Computed values

crystal & space group & method & result & measured \\
\hline
TlBi2ScO6 & R3 & r²SCAN & distance to the convex hull 42 meV atom⁻¹; E_coh per atom 4.53 eV per atom; ρ 8.63 g/cm3; ΔE_f with SOC -1.658 eV per atom & - \\
nitrous oxide & Pnma & r2SCAN+rVV10 & distance to the convex hull 194 meV atom⁻¹; E_coh per atom 4.09 eV per atom; ρ 1.68 g/cm3 & N2O (solid, Pa-3): density 1.605 g/cm³ (78 K) \\